Computed values

| Crystal | Space group | Theory | D(E) averaged from about 0.2 eV below to about 0.2 eV above E<sub>F</sub> [states/eV per atom] |
|---|---|---|---|
| Ti<sub>6</sub>BSb<sub>2</sub> | P-62m | r2SCAN+rVV10 | 0.416 |
| Ir<sub>4</sub>LaCaAs<sub>4</sub> | P4/mmm | DFT-LDA | 0.523 |